r2SCAN run on Sr₂AuTaO₆ (I4/m) finished: volume of the conventional unit cell (20 atoms) = 273.6 Å³
PBE+U run on Y2V2O7 (Fd-3m) finished: volume of the conventional unit cell = 1033 Å³, number of atoms in the cell = 88, volume per atom = 11.74 Å³
PBE run on rhombohedral GeSe (R3m) finished: volume of the conventional unit cell (hexagonal axes) = 140.9 Å³, number of atoms in the cell = 6
PET-OMat-S+D3(BJ) (machine-learned potential) run on TaNbP2 (C2) finished: volume of the conventional unit cell (24 atoms) = 373.0 Å³
PBEsol run on InGaAl₂P₄ (P3m1) finished: volume of the conventional unit cell = 172.3 Å³, number of formula units Z = 1
PET-OMAD-S (machine-learned potential) run on AlB5N6 (P3m1) finished: volume of the conventional unit cell (Z = 1) = 79.43 Å³, volume per atom = 6.619 Å³
r2SCAN run on Cs₁₂Ag₂S₅ (I4/mmm) finished: volume of the conventional unit cell (Z = 2) = 1700 Å³
rigid-ion Morse (force field) run on anatase-type SnO₂ finished: volume of the conventional unit cell (12 atoms) = 158.7 Å³